Simulation summary

With SevenNet-l3i5 (machine-learned potential), we obtain for Bi2LuO4F [C2/m] a frequency of the lowest Γ-point optical mode (negative values denote imaginary frequencies) of 53.63 cm^-1.